When perovskite CsCaH3 [Pm-3m] is calculated with r2SCANh, the calculated smallest direct band-gap energy Eg,dir is 4.31 eV, the density ρ is 3.00 g/cm³ and the energy relative to competing phases is 5 meV per atom.
We ran vdW-DF3-opt2 on NaOsO3 [Pnma] and found that its polycrystalline shear modulus G is 91.8 GPa, its Young's modulus (isotropic average) is 231 GPa, its Poisson coefficient ν in the isotropic approximation is 0.261, its elastic tensor component C11 is 285 GPa, its elastic tensor component C12 is 73.2 GPa and its elastic tensor component C13 is 148 GPa.
When TiIr2Pt [#123] is calculated with r2SCAN meta-GGA, the distance between the nearest iridium and platinum atoms is 2.73 Å and the distance between the nearest titanium and iridium atoms is 2.73 Å.
We ran r2SCAN meta-GGA on ordered Hf0.5Zr0.5AuGa [#187] and found that its formation energy from the elements is -0.64 eV atom⁻¹.
When Ag2Cu2BiSb [#115] is calculated with r2SCAN-L, the cell volume per atom is 20.6 Å³/atom.
When Ti3NbAl3 [#176] is calculated with r2SCAN meta-GGA, the ⟨ε2^inter⟩ (800–2500 nm) is 36.
When Ca4CoHf5Ti5TaO28 [#1] is calculated with r2SCAN+rVV10, the K0 is 183 GPa.
When a fluorine dopant on an oxygen site in AlVO4 [#2] (2i site at (0.25, 0.8, 0.53), under the growth conditions most favorable for the defect) is calculated with r2SCAN with HSE06 band edges (remark: further charges may be stable), the formation energy (charge +1, Fermi level at VBM) is -1.90 eV and the formation energy (charge 0, Fermi level at VBM) is 0.92 eV.
We ran rVV10 on Hf2GeS4Se2 [#8] and found that its lowest optical phonon frequency at Γ (imaginary shown as negative) is -53.65 1/cm.
We ran r2SCAN meta-GGA on MgAl2Te4 [#164] and found that its formation energy from the elements is -0.68 eV atom⁻¹.
When YInSeS [R3m] is calculated with r2SCAN+rVV10, the modulus of rigidity (G) is 18.6 GPa, the elastic modulus is 47.6 GPa, the Poisson's ratio σ is 0.28, the density ρ is 4.82 g/cm³, the bulk modulus (K) is 35.3 GPa and the universal anisotropy index A^U is 0.49.
When ZnMnGa4S8 [C2] is calculated with r2SCAN meta-GGA, the K/G is 1.71, the longitudinal wave speed cL is 4.83 km s⁻¹, the sound velocity vT (shear mode) is 2.77 km s⁻¹, the average acoustic velocity is 3.08 km s⁻¹, the Debye temperature is 330 K and the minimum lattice contribution to the thermal conductivity is 0.75 W/mK.